Calculated properties

Ir3Ti3GeSi2 [No. 189]
functional: AM05
conventional cell volume: 130.9 Å³
number of formula units Z: 1

InI [Cmcm]
functional: PET-OMat-S+D3(BJ) (machine-learned potential)
volume of the conventional unit cell: 286.5 Å³
number of atoms in the cell: 8

Zn35Sr18Si3P34 [No. 156]
functional: LAK
volume of the conventional unit cell (90 atoms): 1916 Å³

Mg2MnWO6 [R3]
functional: r2SCAN+U
unit-cell volume (hexagonal axes, 30 atoms): 324.9 Å³

La3Zn2In4 [C2/m]
functional: SevenNet-0 (machine-learned potential)
volume of the conventional unit cell (18 atoms): 490.3 Å³

GaAlAsN [No. 25]
functional: PET-OMat-S (machine-learned potential)
unit-cell volume (4 atoms): 66.30 Å³
volume per atom: 16.57 Å³

FeCu2GeSe4 [No. 121]
functional: DFT-r2SCAN
conventional cell volume: 346.4 Å³
number of formula units Z: 2

Pt7Ta [No. 225]
functional: MS-B86bl
unit-cell volume: 485.6 Å³
number of atoms in the cell: 32
volume per atom: 15.17 Å³

Nb12TlTe16 [No. 8]
functional: r2SCAN+rVV10
unit-cell volume: 1462 Å³
number of atoms in the cell: 58
volume per atom: 25.21 Å³

Pt6MnSc [No. 123]
functional: DFT-r2SCAN
cell volume V (8 atoms): 123.0 Å³

gibbsite (AlO3H3)
functional: r2SCAN+rVV10
unit cell volume (56 atoms): 413.3 Å³
volume per atom: 7.380 Å³

Co3Mo2Si Laves phase
functional: DFT-PBEsol
unit-cell volume (Z = 2): 140.5 Å³

Al5NiHf [No. 123]
functional: PET-OMat-S (machine-learned potential)
conventional cell volume: 113.6 Å³
number of formula units Z: 1
volume per atom: 16.23 Å³

TiZr26O54 [No. 225]
functional: DFT-r2SCAN
unit-cell volume: 3538 Å³
number of atoms in the cell: 324

TlBiO3 [R-3]
functional: r2SCAN+rVV10
cell volume (hexagonal axes): 552.0 Å³
number of formula units Z: 6

SnHf2SiO8 [No. 35]
functional: MACE-MPA-0 (machine-learned potential)
unit cell volume: 272.9 Å³
number of atoms in the cell: 24
volume per atom: 11.37 Å³